Calculations on Zn7TlInGe7As16 (space group #1) with hybrid DFT (HSE06) yield a volume of 23.5 Å3/atom.

Calculations on MnFe2Al3 (space group #65) (at p = 4 GPa) with WC yield a density of electronic states g(E) within roughly 0.2 eV on either side of the Fermi level of 0.921 states/eV per atom, a spin polarization ratio near the Fermi energy of -68.82 % and a largest on-site spin moment of 2.060 μ_B.

Calculations on RbLiTlSe2 (space group #12) with r2SCAN+rVV10 yield a ħω_p (intraband, unscreened) of 2.95 eV, a smallest principal value of unscreened ħω_p of 0.11 eV, an energy of the lowest plasmon mode of 2.11 eV, an interband threshold energy Eib of 2.49 eV, an energy width of the transparent range above the plasmon of 0.38 eV and a solar-weighted absorptance of an optically thick sample of 68 %.

With r2SCANh, we obtain for half-Heusler GdPdBi a volume of 25.3 Å3/atom.

With rigid-ion Morse (force field), we obtain for SrCa3O4 (space group #221) (+1% isotropic strain within the (001) plane) a strain energy per atom of 2.223 meV per atom and an average in-plane normal stress (+ tensile, − compressive) of 2.390 GPa.

With DFT (r2SCAN), we obtain for C2Si3 (space group #8) (remark: without LO-TO splitting) a maximum zone-center phonon frequency (no LO-TO splitting) of 990 1/cm.

Calculations on C8H8Cl2N4Zn (space group #68) with r2SCAN+rVV10 shifted to the HSE06 gap yield a direct-transition absorption onset at α = 1 × 10⁴ cm⁻¹ of 3.78 eV, a computed excess of the optical onset over the energy gap of 0.19 eV, a direct-transition absorption onset at α = 10 × 10⁴ cm⁻¹ of 5.12 eV, an α_direct at λ = 589 nm of 0.00 per μm and a photovoltaic efficiency limit of a 0.5 μm film from direct optical transitions of 0.3 %.

Calculations on a tetragonal Ca2ZnN2(001)/cubic YN(100) heterostructure with r2SCAN+rVV10 with HSE06 band edges yield a valence band step from YN to Ca2ZnN2 of -0.03 eV and a conduction band step from YN to Ca2ZnN2 of 0.50 eV.

With r2SCAN+D3(BJ)-ATM, we obtain for RbPtO6Br (space group #149) a volume of 15.5 Å3/atom.

With PBEsol+SOC, we obtain for U2PdC2 (space group #139) (remark: doubtful) a magnetic moment per atom of 0.37 μB/atom.

Calculations on AgBi2CuO2S2 (space group #115) with DFT (r2SCAN) yield an electron DOS effective mass of 0.31 m_e, an effective DOS Nc (T = 300 K) of 4.4e+18 cm⁻³, an energy separation to the next conduction band of 0.33 eV, a hole mass of 0.83 m_e, a mdh* of 2.7 m_e and a valence band effective density of states Nv at 300 K of 1.1e+20 cm⁻³.

Calculations on LaInCu2O4 (space group #164) with DFT-PBEsol yield a second-order elastic constant C13 of 90.56 GPa, a second-order elastic constant C33 of 240.7 GPa, a second-order elastic constant C44 of 10.14 GPa, an isotropic Poisson ratio (VRH) of 0.404, a longitudinal wave speed cL in a polycrystal of 4.954 km s⁻¹ and a polycrystalline shear wave velocity of 1.992 km s⁻¹.